Simulation summary

* K3Li2HgF9 (P-3m1): r2SCAN meta-GGA Weiss temperature -30 K
* HgBr3 (C2, monoclinic): r2SCAN meta-GGA (remark: doubtful: it relaxed to a cell whose proportions differ from the given one's by over 8%; without LO-TO splitting) highest optical phonon frequency at Γ 180 cm-1
* rhombohedral germanium telluride (11-20) on top of α-CaF2 (111): r2SCAN+rVV10 with HSE06 band edges ΔEv (GeTe relative to CaF2) 5.53 eV, ΔEc (GeTe relative to CaF2) -3.26 eV
* Zr2CuLaN4 (Cmcm, orthorhombic): r2SCAN meta-GGA c-axis hole effective mass 0.56 m_e, a-axis hole effective mass 0.79 m_e, effective hole mass parallel to b 2.0 m_e
* CdPdF6 (R-3), F vacancy: DD-RSH-CAM (1+/0) thermodynamic transition level above the valence band edge 2.97 eV, (1+/0) thermodynamic transition level below the conduction band edge 4.31 eV
* ZrTiCo (Imma): r2SCAN meta-GGA (remark: the magnetic order is undecided) total magnetic moment per atom 0.0 Bohr magnetons per atom
* CaCu2Ge2 (P4/nmm): r2SCAN meta-GGA bare Drude plasma energy 6.07 eV, lowest unscreened intraband plasma energy over electric-field directions 5.51 eV, energy of the lowest-lying plasmon 14.72 eV, −ε1/ε2 at 633 nm 1.3, solar absorptivity of the opaque material 33 %, luminous transmittance of a 10 nm thick film 50 %
* Sr2CaAlO4F (Fmmm): r2SCAN meta-GGA energy above the convex hull 15 meV/atom, E_coh 5.77 eV atom⁻¹, density 4.48 g/cm³
* tetragonal SrTiO3 (I4/mcm), Ce substituting for Sr, 1 in 8: r2SCAN meta-GGA (remark: doubtful) total spin moment per cell 0.408 μ_B, highest spin magnetic moment among all atomic sites 0.902 μ_B
* cubic perovskite CaCsCl3: DFT-LDA volume per atom 29 A^3/atom
* Li6Sr3Nb2O11 (Pmma): r2SCAN meta-GGA high-frequency edge of the phonon DOS 828 cm-1, highest zone-centre LO frequency 823 cm-1, phonon band center 354 cm-1, Debye temperature from the mean lattice vibrational frequency 679 K, largest phonon band gap 23 cm-1, ZPE 65.8 meV/atom
* Mo2Ba5N7 (P-1, triclinic): r2SCAN meta-GGA energy above the convex hull 0.0 meV/atom, E_coh 4.99 eV atom⁻¹, density 5.68 g/cm³
* GaBiTeO6 (P-31c, trigonal): r2SCAN shifted to the HSE06 gap + SOC direct optical absorption onset E_onset at 1 μm⁻¹ 3.43 eV, calculated excess of the optical onset over the energy gap 0.30 eV, direct optical absorption onset E_onset at 10 μm⁻¹ 3.82 eV, direct optical absorption coefficient α at λ = 589 nm 0.00 per μm, limiting efficiency of a 0.5-micrometre-thick solar cell based on the direct absorption spectrum 1.3 %
* Al2CaO4 (Pnma, orthorhombic): PBEsol, at the ground state's structure estimated energy separation from the Ce³⁺ 5d state to the conduction band minimum 0.27 eV
* Ag4AsSe3 (Cc, monoclinic): r2SCAN meta-GGA average Ag Bader charge 0.28 e, average As Bader charge 0.33 e, average Se Bader charge -0.49 e
* GaLaCa2S5 (Pnma, orthorhombic): r2SCAN meta-GGA density 3.53 g/cm³, energy above the convex hull of competing phases 128 meV/atom, E_coh 4.77 eV atom⁻¹
* LaYSi2 (Amm2, orthorhombic), same cell size and shape as CaLaSi2: r2SCAN meta-GGA intrinsic resistivity at 300 K 50 micro-ohm cm
* TiGa4O8 (C2/m, monoclinic): r2SCAN meta-GGA electric field gradient (EFG) Vzz at titanium nuclei -5.13 ×10²¹ V/m², electric field gradient asymmetry η at the titanium nucleus 0.54, magnitude of CQ(Ti) 30.7 MHz, highest Ti NQR frequency 6.37 MHz
* Sn2Pt2TaSc (Pmn2_1, orthorhombic): r2SCAN meta-GGA 5s-projected electron count per Sn site in the occupied bands 1.4, occupied Sn 5s band center relative to the valence band maximum -7.96 eV, 5p-projected electron count per Sn site in the occupied bands 3.1, occupied Sn 5p band center relative to the valence band maximum -3.12 eV
* GaNi9Sc2 (P4/mmm, tetragonal), (001) biaxial strain, ε = +1.2%: DFT (PBEsol) unit-cell edge length a 3.678 Å, lattice parameter c 10.55 Å, density 8.006 g/cm³, average distance from each atom to its closest neighbor 2.520 Å, min. Ni–1NN distance 2.458 Å, longest Ni–neighbour distance in the first coordination sphere 2.601 Å
* K3Tl2US6 (P-1): r2SCAN+rVV10 shifted to the HSE06 gap refractive index (589 nm, 9° from c) 2.31, refractive index at 589 nm for light polarized at 10° to a 2.43, refractive index n at 19° from [010] (λ = 589 nm) 2.57
* AuZnSr4 (P4/mmm, tetragonal): MACE-MPA-0 (machine-learned potential) lowest q = 0 optical phonon frequency ν_opt (minus sign if imaginary) 19.96 cm-1
* chalcopyrite InGaP2 (I-42d), P on In's site: r2SCAN with HSE06 band edges N_unpaired (q = +2) 0.00, N_unpaired (q = +1) 1, N_unpaired (q = 0) 0.00, N_unpaired (q = -1) 1
* Ba6Pb2NF (Fm-3m): r2SCAN+rVV10 reflection dip wavelength λ_dip 460 nm, reflectance at the local minimum of the reflection spectrum 37 %
* CdSe (Fm-3m): r2SCAN + SOC (remark: The undoped crystal's own electrons and holes change the coefficient by 10 μV/K or more up to 10²⁰ per cm³ at 300 K, up to 10²¹ at 600 K and up to 10²¹ at 900 K, and the second set's often at heavier doping and lower temperature too. Those values hang on the overlap, and on giving electrons and holes the same relaxation time. r2SCAN can close a real gap. HSE06 gives these bands a gap of 0.27 eV) undoped electrical conductivity over relaxation time at 300 K 5.4 ×10¹⁸ per Ω m s, undoped electrical conductivity over relaxation time at 600 K 14 ×10¹⁸ per Ω m s, undoped electrical conductivity over relaxation time at 900 K 24 ×10¹⁸ per Ω m s
* rhombohedral Sb2Se3: the RPA on two polymorphs (on r2SCAN's orbitals) energy above the other polymorph in the random phase approximation 21 meV/atom
* CuAuBr6 (R-3, rhombohedral): SG4 (remark: without LO-TO splitting) highest optical phonon frequency at Γ 201 cm-1
* Zn7MgO8 (P3m1, trigonal), (0001) biaxial strain, ε = -3%: DFT (PBEsol) strain energy 14.50 meV/atom, average in-plane normal stress (+ tensile, − compressive) -6.665 GPa
* Sn3NiBa2 (Fmmm, orthorhombic): r2SCAN meta-GGA ε2^inter(0.5 eV) 31, ε2^inter(0.75 eV) 28, ε2^inter(1 eV) 20, ε2^inter(1.25 eV) 14, ε2^inter(1.5 eV) 11, ε2^inter(2 eV) 11
* Mg5ZnO6 (C2/m), interstitial Zn: r2SCAN with HSE06 band edges (remark: further charges may be stable) ZPL energy for hole capture by the +1 charge state 3.88 eV, dFC (hole capture, initial charge state +1) 1.19 eV, average vibrational quantum for hole capture by a center of charge +1 74 meV, lower limit on the Huang–Rhys factor for hole capture by a center of charge +1 15.9, ΔEb (classical, nonradiative hole capture, q = +1) 1.53 eV, photoluminescence peak energy for radiative recombination of a valence-band hole with the defect in charge state +1 2.70 eV
* Li2ClBr (P-4m2): DD-r2SCANH calculated band gap 8.4 eV
* Sn3Mn2O8 (C2/m, monoclinic): r2SCAN+U electric field gradient (EFG) Vzz at manganese nuclei 2.35 ×10²¹ V/m², electric field gradient asymmetry η at the manganese nucleus 0.00, magnitude of CQ(Mn) 18.8 MHz, highest Mn NQR frequency 5.63 MHz